* orthorhombic Te₂SeO₇ in #31, Cu interstitial defect (Cuᵢ): r2SCAN+rVV10 with HSE06 band edges (remark: further charges may be stable) unpaired electrons (charge +2) 1, unpaired electrons (charge 0) 1, unpaired electrons (charge -1) 0.00
* tetragonal CdMgTe₂ in #122, substitutional In impurity at the Cd site (InCd): r2SCAN+rVV10 with HSE06 band edges unpaired electrons (charge +1) 0.00, unpaired electrons (charge 0) 1, unpaired electrons (charge -1) 0.00
* orthorhombic ZnCdS₂ in #26, substitutional In impurity at the Cd site (InCd): r2SCAN with HSE06 band edges (remark: further charges may be stable) unpaired electrons (charge +1) 0.00, unpaired electrons (charge 0) 1
* Na3Cd2AsO6 in C2/m, Cd on Na's site, site 2a at 0 0 0: r2SCAN with HSE06 band edges (remark: further charges may be stable) unpaired electrons (charge +1) 0.00, unpaired electrons (charge 0) 1
* Ba3MgTa2O9 in P-3m1, W on Ta's site: r2SCAN with HSE06 band edges (remark: further charges may be stable) unpaired electrons (charge +1) 0.00, unpaired electrons (charge 0) 1, unpaired electrons (charge -1) 2, unpaired electrons (charge -2) 3
* orthorhombic In₂CaS₄ in #66, substitutional Ni impurity at the In site (NiIn): r2SCAN with HSE06 band edges unpaired electrons (charge 0) 3, unpaired electrons (charge -1) 2, unpaired electrons (charge -2) 1
* tetragonal Zn₄CdO₅ in #119, substitutional Li impurity at the Cd site (LiCd): r2SCAN with HSE06 band edges (remark: further charges may be stable) unpaired electrons (charge 0) 1, unpaired electrons (charge -1) 0.00
* 2H-WSe₂ in #194, Zn interstitial defect (Znᵢ): r2SCAN+rVV10 with HSE06 band edges (remark: further charges may be stable) unpaired electrons (charge +2) 0.00, unpaired electrons (charge +1) 1, unpaired electrons (charge 0) 0.00
* α-NdB₃O₆, O monovacancy (VO), site 8f at 0.11 0.11 0.71: r2SCAN with HSE06 band edges unpaired electrons (charge +2) 0.00, unpaired electrons (charge 0) 0.00, unpaired electrons (charge -1) 1, unpaired electrons (charge -2) 0.00
* CaZr(SO4)3 in R3c, Zr on Ca's site: r2SCAN with HSE06 band edges (remark: further charges may be stable) unpaired electrons (charge +2) 0.00, unpaired electrons (charge +1) 1
* cubic IrPS in #198, S monovacancy (VS): r2SCAN with HSE06 band edges unpaired electrons (charge +2) 0.00, unpaired electrons (charge +1) 1, unpaired electrons (charge 0) 0.00, unpaired electrons (charge -1) 1
* monoclinic Cd₂HgS₃ in #9, substitutional Ni impurity at the Cd site (NiCd), site 4a at 0.5 0.08 0.5: r2SCAN+rVV10 with HSE06 band edges unpaired electrons (charge +1) 3, unpaired electrons (charge 0) 2
* tetragonal C₄H₆AgN₃ in #122, H monovacancy (VH), site 16e at 0.06 0.62 0.63: r2SCAN+rVV10 with HSE06 band edges unpaired electrons (charge +1) 0.00, unpaired electrons (charge 0) 1, unpaired electrons (charge -1) 0.00
* monoclinic ScCa₂SbO₆ in #14, substitutional W impurity at the Sb site (WSb): r2SCAN with HSE06 band edges (remark: further charges may be stable) unpaired electrons (charge +1) 0.00, unpaired electrons (charge 0) 1, unpaired electrons (charge -1) 2
* KHfS2F in P21/m, Al on Hf's site: r2SCAN with HSE06 band edges (remark: further charges may be stable) unpaired electrons (charge +3) 0.00, unpaired electrons (charge 0) 1, unpaired electrons (charge -1) 0.00
* triclinic Ge₄Se₃S in #2, substitutional Eu impurity at the Ge site (EuGe), site 2i at 0.24 0.87 0.38: r2SCAN+rVV10 with HSE06 band edges unpaired electrons (charge 0) 7